Calculated properties

SrMgS2O8 [R-3] by HISS => lowest zone-centre optic mode frequency (negative when imaginary) 91.39 cm-1
Tl2Nb3Cl9 [C2/m] by r2SCAN+rVV10 => E_hull 0.0 meV atom⁻¹, crystal binding energy relative to isolated atoms 4.15 eV/atom, volumetric mass density 4.78 g/cm³, E_form (SOC) -1.497 eV/atom
cubic pyrochlore Y2Ge2O7, interstitial Y by r2SCAN with HSE06 band edges (remark: further charges may be stable) => zero-phonon line for hole capture in charge state +2 3.11 eV, Franck-Condon shift d_FC for capture of a hole by a center of charge +2 0.53 eV, PL peak position for radiative hole capture by the +2 charge state 2.58 eV, free-to-bound emission linewidth at room temperature (hole capture in charge state +2) 0.60 eV
Li4Mn3SnO8 [C2/m] by r2SCAN+U => CBM effective mass 4.30 mₑ
RbAgAuBr6 [P1] by HSE06 hybrid DFT => largest sphere-integrated Ag moment magnitude 0.30 μ_B, largest sphere-integrated Br moment magnitude 0.18 μ_B
Y4AuSe2S [P2/m] by r2SCAN meta-GGA => bare intraband plasma frequency ħω_p 2.96 eV, lowest unscreened intraband plasma energy over electric-field directions 2.50 eV, lowest volume plasmon energy E_p 12.69 eV, α_s (opaque sample) 54 %, visible light transmittance of a 10 nm film 48 %, width of the hyperbolic frequency range 0.00 eV
TiVCu4In2 [P4/mmm] by r2SCAN + spin-orbit coupling => magnetic anisotropy energy density 0.038 MJ/m³, magnetocrystalline energy 0.029 meV per magnetic atom
Sr2AuRhO6 [C2/m] by r2SCAN meta-GGA => m_h* along c 1.7 mₑ, hole eff. mass (b direction) 3.2 mₑ, m_h* normal to the bc plane 21 mₑ